Calculated properties

compound; symmetry; case; theory; result
ordered Sr0.5Ca0.5Bi2O4; Cm; biaxially strained by +2.4% in the (100) plane, cell otherwise fixed; PET-OMAD-S+D3(BJ) (machine-learned potential); "E_strain 6.587 meV/atom; direction-averaged in-plane stress σ_ip (positive for tension) 2.530 GPa"
ScCa3NSb2; Immm; [010] axis strained by +1%, remaining dimensions unchanged; MACE-MPA-0 (machine-learned potential); "E_strain 0.803 meV/atom; uniaxial stress (+ tensile, − compressive) 1.045 GPa"